DFT results

| compound | symmetry | system | theory | remark | net magnetic moment change Δμ [Bohr magnetons] |
|---|---|---|---|---|---|
| monoclinic Ag2In2GeS6 | #9 | neutral germanium vacancy, Ge-rich | r2SCAN meta-GGA | - | 0.0 |
| β-MnTe2O5 | - | neutral manganese vacancy, Mn-rich | r2SCAN+U | - | 7 |
| monoclinic Y5Mo2O12 | #5 | neutral yttrium vacancy, 4c position, (x, y, z) = (0.19, 0.5, 0.32), yttrium-rich environment | r2SCAN+U | - | -3 |
| manganese metasilicate clinopyroxene | - | neutral oxygen vacancy, Wyckoff 4e, x = 0.38, y = 0.01, z = 0.22, oxygen-rich growth conditions | r2SCAN+U | - | 0.0 |
| triclinic strontium cobalt tungstate | #2 | neutral strontium vacancy, Sr-rich | r2SCAN+U | - | 2 |
| triclinic Y2SiO4(CO3) | #2 | neutral silicon vacancy, Si-rich | r2SCAN meta-GGA | - | 0.0 |
| triclinic CeHf3O8 | #2 | neutral cerium vacancy, Ce-rich | r2SCAN meta-GGA | - | 0.0 |
| tetragonal MgZnS2 | #115 | neutral magnesium vacancy, Mg-rich | r2SCAN meta-GGA | - | 0.0 |
| monoclinic Bi2O2(SO4) | #15 | neutral sulfur vacancy, S-rich | r2SCAN meta-GGA | - | 0.0 |
| trigonal Ca3Al3SbSi2O14 | #150 | neutral silicon vacancy, Si-rich | r2SCAN meta-GGA | - | 0.0 |
| Cs2CaF4 | I4/mmm | neutral Ca vacancy, Ca-rich | r2SCAN meta-GGA | - | 0.0 |
| cubic V3Sn | #223 | neutral tin vacancy, Sn-rich | r2SCAN meta-GGA | ends as V on Sn's site beside a vacancy of V | 3.4 |
| orthorhombic cobalt chromate | #63 | neutral oxygen vacancy, 8f position, fractional coordinates 0, 0.25, 0.04, oxygen-rich environment | r2SCAN+U | - | 2 |